First-principles data

Compound & Symmetry & System & Functional & Mean in-plane tensile surface stress [N/m] \\
\hline
monoclinic Bi$_5$O$_{12}$Zr$_2$ & #12 & (100) surface, Bi termination above Bi and 2 O & r2SCAN & -0.5 \\
cubic BaPt$_2$ & #227 & (100) surface, half a layer of Pt termination above Ba & r2SCAN & 1.8 \\